{"compound": "AgBa2Bi4Rh3", "space_group": "P-4m2", "method": "r2SCAN+rVV10", "field gradient Vzz (Ba) [×10²¹ V/m²]": -1.96, "field gradient's asymmetry (Ba)": 0.49, "quadrupole coupling size (Ba) [MHz]": 11.2, "highest NQR line (Ba) [MHz]": 5.81, "field gradient Vzz (Ag) [×10²¹ V/m²]": 2.27, "field gradient's asymmetry (Ag)": 0.00}
{"compound": "O6SiSrTe (11-22) surface", "space_group": "P312", "method": "r2SCAN", "surface energy [J/m2]": 1.05}
{"compound": "Br6Na2PbSr", "space_group": "R3", "method": "r2SCAN+rVV10", "hole mass (in the ab plane) [m_e]": 3.2, "hole mass (along c) [m_e]": 5.0}
{"compound": "IrNi", "space_group": "P4/mmm", "system": "fixed IrRh cell", "method": "optB86b-vdW", "density of states within about 0.2 eV of the Fermi level [states/eV per atom]": 1.583, "mean Fermi velocity [10⁵ m/s]": 3.031, "largest spin moment on one atom [μB]": 0.000, "Drude plasma energy (mean over directions) [eV]": 6.401, "Drude plasma energy (in the basal plane) [eV]": 6.751, "Drude plasma energy (along c) [eV]": 5.636}
{"compound": "SrCaCdAsP", "space_group": "Cmc21", "method": "vdW-DF-cx", "energy of formation [eV/atom]": -1.07}
{"compound": "CGaHf2", "space_group": "P63/mmc", "method": "r2SCAN", "remark": "metallic, and in good metals electrons carry most of the heat", "electronic thermal conductivity by Wiedemann Franz at 300 K [W/(m K)]": 38, "bulk over shear modulus": 1.37, "longitudinal sound speed [km/s]": 5.14, "transverse sound speed [km/s]": 3.13, "mean sound speed [km/s]": 3.46, "Debye temperature [K]": 407, "minimum lattice thermal conductivity [W/(m K)]": 0.99}
{"compound": "Bi2In2Sc5", "space_group": "Cmce", "method": "r2SCAN", "bulk modulus [GPa]": 68}
{"compound": "NiPtIn4", "space_group": "P4/mmm", "method": "r2SCAN", "states at the Fermi level [per eV per atom]": 0.40}
{"compound": "BaIn2Ga2", "space_group": "I4/mmm", "system": "at 6 GPa", "method": "r2SCAN+SOC", "density of states within about 0.2 eV of the Fermi level [states/eV per atom]": 0.192}
{"compound": "Cr2LaO8Y", "space_group": "I-4m2", "method": "r2SCAN+U", "magnetisation [T]": 0.14}
{"compound": "CaGa4Sr2", "space_group": "Immm", "method": "r2SCAN", "mean Bader basin volume (Sr) [Å³]": 23.1, "mean Bader basin volume (Ca) [Å³]": 15.9, "mean Bader basin volume (Ga) [Å³]": 32.8}
{"compound": "AlHf2Zn2", "space_group": "P4/mbm", "method": "r2SCAN", "quadrupole coupling size (Zn) [MHz]": 15.0, "highest NQR line (Zn) [MHz]": 4.11, "field gradient Vzz (Al) [×10²¹ V/m²]": 0.71, "field gradient's asymmetry (Al)": 0.00, "quadrupole coupling size (Al) [MHz]": 2.53, "highest NQR line (Al) [MHz]": 0.758}
{"compound": "N6Na3Np2Ta", "space_group": "C2/m", "method": "r2SCAN", "volume [Å³/atom]": 13.8}
{"compound": "BaSe2", "space_group": "C2/c", "method": "r2SCAN+rVV10", "shear modulus [GPa]": 13.0, "Young's modulus [GPa]": 34.7, "Poisson ratio": 0.34, "density [g/cm³]": 4.96, "hydrostatic bulk modulus [GPa]": 34.6, "universal anisotropy index": 1.1, "measured": "density = 4.94 g/cm³ (ThC2 type, X-ray diffraction)"}
{"compound": "C2Ca11N10", "space_group": "P42/mnm", "method": "r2SCAN", "theoretical band gap [eV]": 1.14}
{"compound": "cubic Y2O3", "space_group": "Ia-3", "system": "vacancy of Y next to interstitial H", "method": "HSE06", "remark": "shallow levels aren't counted", "lowest stable charge [e]": -4}
{"compound": "Ge4La2Pd3Ru", "space_group": "P-4m2", "method": "r2SCAN", "interband ε2 (3 eV)": 8.5, "interband ε2 (5 eV)": 8.3}
{"compound": "AuMgPt", "space_group": "Cmcm", "method": "r2SCAN", "mean Bader charge (Mg) [e]": 1.64, "mean Bader charge (Pt) [e]": -0.78, "mean Bader charge (Au) [e]": -0.86}
{"compound": "BGaP2", "space_group": "R3m", "method": "PBEsol", "remark": "doubtful: the gap is so narrow that the bands may be inverted", "mean electron mass [m_e]": 0.31}
{"compound": "Fe6ScSn6", "space_group": "P6/mmm", "method": "PBEsol", "plasma energy (carriers by spin, each) [eV]": 1.3, "states at Fermi level (carriers by spin, each) [per eV per atom]": 0.32, "electron phonon coupling lambda (carriers by spin, each)": 0.42, "transport electron phonon coupling (carriers by spin, each)": 0.43}
{"compound": "Hf3SSe2Te3", "space_group": "P3m1", "system": "+0.8% (0001) biaxial strain", "method": "r2SCAN+rVV10", "lattice constant a [Å]": 3.861, "lattice constant c [Å]": 19.32, "density [g/cm³]": 7.378, "mean distance to the nearest neighbour [Å]": 2.740, "shortest distance from Hf to its first shell of neighbours [Å]": 2.555, "longest distance from Hf to its first shell of neighbours [Å]": 2.861}
{"compound": "SrCo(AsO4)(OH)", "space_group": "P212121", "system": "(010) surface, ending in O over H and 2 O, from the bulk band edges", "method": "r2SCAN+U", "surface electron affinity [eV]": 3.08}
{"compound": "GdNbO6Ti", "space_group": "P21/c", "system": "elements: metals", "method": "r2SCAN", "energy of the cheapest swap of two unlike atoms [eV]": 0.11}
{"compound": "RbK2ZrF7", "space_group": "Cm", "method": "r2SCAN", "quadrupole coupling size (K) [MHz]": 3.46, "highest NQR line (K) [MHz]": 1.81, "field gradient Vzz (Zr) [×10²¹ V/m²]": -1.37, "field gradient's asymmetry (Zr)": 0.82, "quadrupole coupling size (Zr) [MHz]": 5.84, "highest NQR line (Zr) [MHz]": 1.59}